| Formula | Space group | Functional | Result |
|---|---|---|---|
| La2TiVO6 | P21/c | r2SCAN+U | mean phonon frequency (La) 124 cm-1; mean phonon frequency (Ti) 319 cm-1; mean phonon frequency (V) 279 cm-1; mean phonon frequency (O) 389 cm-1 |
| monoclinic calcium dihydrogen pyrophosphate (CaH2P2O7) | No. 15 | r2SCAN | mean phonon frequency (Ca) 221 cm-1; mean phonon frequency (H) 1594 cm-1; mean phonon frequency (P) 636 cm-1; mean phonon frequency (O) 511 cm-1 |
| triclinic BaCu2SiSe3S | No. 1 | r2SCAN+rVV10 | mean phonon frequency (Ba) 83 cm-1; mean phonon frequency (Cu) 104 cm-1; mean phonon frequency (Si) 363 cm-1; mean phonon frequency (Se) 149 cm-1; mean phonon frequency (S) 241 cm-1 |
| β-KCeF4 | - | r2SCAN+U | mean phonon frequency (K) 141 cm-1; mean phonon frequency (Ce) 145 cm-1; mean phonon frequency (F) 252 cm-1 |
| monoclinic Y4N2Se2S | No. 12 | r2SCAN | mean phonon frequency (Y) 169 cm-1; mean phonon frequency (N) 471 cm-1; mean phonon frequency (Se) 133 cm-1; mean phonon frequency (S) 240 cm-1 |
| cubic caesium hexafluoromanganate(IV) (Cs2MnF6) | No. 225 | r2SCAN+U | mean phonon frequency (Cs) 61 cm-1; mean phonon frequency (Mn) 380 cm-1; mean phonon frequency (F) 297 cm-1 |
| CuCoSnS4 | Imma | r2SCAN | mean phonon frequency (Cu) 121 cm-1; mean phonon frequency (Co) 236 cm-1; mean phonon frequency (Sn) 149 cm-1; mean phonon frequency (S) 283 cm-1 |
| cubic Co2Pt2O7 | No. 227 | r2SCAN+U | mean phonon frequency (Co) 176 cm-1; mean phonon frequency (Pt) 208 cm-1; mean phonon frequency (O) 474 cm-1 |